CaAuH (space group P4/nmm); r2SCAN meta-GGA; volume: 17.3 Å³/atom
KNaSb2S4 (space group P1); r2SCAN meta-GGA; volume: 28.3 Å³/atom